DFT results

Crystal & Symmetry & Method & Remark & Result \\
\hline
Hf2 Li10 Mo1 N8 & P2$_1$/m & HSE06 & - & net magnetic moment 0.00 μB/formula unit \\
Li1 Pt2 Zn1 & P4/mmm & r2SCAN & - & total spin moment per formula unit 0.00 μB \\
Ba1 Mo1 O6 W1 & P312 & MVS & another spin order may be lower & total spin moment 2.00 μB per formula unit \\
BaMn2SbBi & P3m1 & LDA & - & magnetic moment 0.00 μB/formula unit \\
Nb1 Se1 Zr1 & P4/nmm & r2SCAN & - & total magnetic moment per formula unit 0.00 μB \\
Co1 Ti1 & Pm$\bar{3}$m & PBEsol & - & magnetic moment per formula unit 0.65 μB \\
FePtCu2 & P4mm & TM & another spin order may be lower & total magnetic moment 3.12 μB/formula unit \\
Au5 Co1 & C2/m & PBEsol & another spin order may be lower & magnetic moment 1.75 μB/formula unit \\
ThW6Te8 & R-3 & r2SCAN+rVV10 & - & magnetic moment 0.00 μB per formula unit \\
Hf1 Mo1 O4 & Cmmm & r2SCAN & the magnetic order is undecided & magnetic moment 2.00 μB/formula unit \\
O4 Si1 V2 & Fd$\bar{3}$m & r2SCANh & - & net magnetic moment 0.00 μB per formula unit \\
Fe8 Nb3 Sn1 & P3m1 & r2SCAN & - & total magnetic moment 17.21 μB per formula unit \\
Ti2Nb3B6 & Cmmm & r2SCAN & - & net moment 0.00 μB/formula unit \\
Cs5 K5 Se3 Te2 & R3m & PBE & - & net magnetic moment 0.00 μB/formula unit \\
Co1 Li1 Nb1 O6 V1 & P1 & r2SCAN+U & - & net magnetic moment 2.0 μB per formula unit \\
S4 Sn1 Sr3 & R3m & r2SCAN+rVV10 & - & total magnetic moment 0.00 μB per formula unit \\
Fe2 Ga6 Nb3 & Pmmn & PBE & - & magnetic moment 0.00 μB per formula unit \\
1T-vanadium ditelluride & P$\bar{3}$m1 & LDA & other calculations of this phase find no net moment & magnetic moment 0.72 μB per formula unit \\
Ge1 N1 Na1 & Pnma & optB86b-vdW & - & total spin moment 0.00 μB per formula unit \\
N4 Si1 Th2 & P2$_1$/m & r2SCAN & - & total spin moment 0.00 μB per formula unit \\
Fe1 K2 Mn2 S4 & C222 & PBE & - & net magnetic moment 0.00 μB/formula unit \\
K2CrS2 & Ibam & PBE & - & magnetic moment per formula unit 0.00 μB \\
Hf1 Li1 O4 Sc1 & I$\bar{4}$m2 & HSE06 & - & net moment 0.00 μB/formula unit \\
beta-lithium antimonide & - & r2SCAN+rVV10 & - & total magnetic moment 0.00 μB per formula unit \\
Co1 Cr8 & C2/m & BEEF-vdW & another spin order may be lower & total magnetic moment 2.59 μB per formula unit \\
Sb2 Ti3 & Pnma & r2SCAN & - & total magnetic moment 0.00 μB per formula unit \\
ZrMo2CrN4 & P3m1 & PBEsol & another spin order may be lower & net moment per formula unit 1.24 μB \\
Ir1 Ni1 Re2 & Cmcm & r2SCAN & - & net magnetic moment 0.00 μB per formula unit \\
Ag2 Ge2 Ru1 S5 & P1 & r2SCAN+rVV10 & - & magnetic moment per formula unit 0.00 μB \\
monoclinic yttrium oxyhydroxide & - & r2SCAN+rVV10 & - & net moment per formula unit 0.00 μB \\
LiNiPO4 & Pnma & optB88-vdW & in its own antiferromagnetic order & net magnetic moment 0.00 μB per formula unit \\
Bi$_2$WO$_6$ (bismuth tungstate) & Aea2 & HSE06 & - & total magnetic moment 0.00 μB/formula unit \\